At the optB88-vdW level, Na2LaYTe4 (space group P2/m) (remark: doubtful: it includes the strain energy of another functional's geometry) shows a formation energy of -1.45 eV/atom.
At the r2SCAN level, SnP3O9 (space group #188) shows a nearest neighbours (P–O) of 1.49 Å and a nearest neighbours (Sn–O) of 2.21 Å.
At the r2SCAN+U level, Zn2Mn9O13 (space group #2) shows an elastic constant (C45) of -5.2 GPa, an elastic constant (C46) of 1.4 GPa and an elastic constant (C56) of 2.1 GPa.
At the r2SCAN+rVV10 level, Ra3SrTe4 (space group Cmmm) shows a field gradient Vzz (Sr) of 0.47 ×10²¹ V/m², a field gradient's asymmetry (Sr) of 0.24, a quadrupole coupling size (Sr) of 3.46 MHz and a highest NQR line (Sr) of 0.574 MHz.